{"compound": "ScRe5Sn2C2", "space_group": "I4/mmm, No. 139", "method": "PET-OMat-S (machine-learned potential)", "unit cell volume [Å³]": 296.6, "number of atoms in the cell": 20}